Computed values

Crystal, Space group, Method, Result
Zr₂C (dizirconium carbide), P3̄1m, r2SCAN+D3(BJ), unit-cell volume 151.4 Å³; number of formula units Z 3
Hf₄TcZn₃, P4/mmm, r²SCAN, unit cell volume (8 atoms) 140.7 Å³
Eu(NO3)3, P21/c, r2SCAN+rVV10, unit cell volume (52 atoms) 664.6 Å³; volume per atom 12.78 Å³
Tl2SiF6, Fm-3m, SCAN, volume of the unit cell 606.2 Å³; number of atoms in the cell 36